Simulation summary

r2SCAN predicts that FeLaO₆Te (space group #163) has a unit-cell volume of 244.6 Å³ and a number of formula units Z of 2.

HSE06+D3 gives ordered KTe₀.₅Se₀.₅ (space group #157) a volume of the conventional unit cell (12 atoms) of 425.5 Å³.